Calculated properties

[Boltzmann transport with scattering in proportion to the density of states (r²SCAN's bands fitted to HSE06's, with spin-orbit coupling)] GaZn2HgCu3SiTe8 (P222, orthorhombic), temperature: 600, bands: hse06, doping: 19: Seebeck coefficient α at 600 K for 10¹⁹ cm⁻³ electron doping with relaxation time τ ∝ 1/DOS = -133 μV K⁻¹, thermoelectric power for 10¹⁹ holes/cm³ at 600 K in the DOS scattering model = 280 μV K⁻¹